First-principles data

DFT (r2SCAN) run on Ca3PdIn3Ge2 [P-62m] finished: volume of the unit cell = 206.9 Å³, number of formula units Z = 1
r²SCAN+U run on Fe6OF11 [Amm2] finished: volume of the unit cell = 431.3 Å³, number of atoms in the cell = 36, volume per atom = 11.98 Å³